First-principles data

crystal & symmetry & functional & volume of the unit cell [Å³] & number of formula units Z & volume per atom [Å³] \\
\hline
Cs$_3$As$_5$O$_9$ & P31m, No. 157 & PBE & 411.2 & 1 & 24.19 \\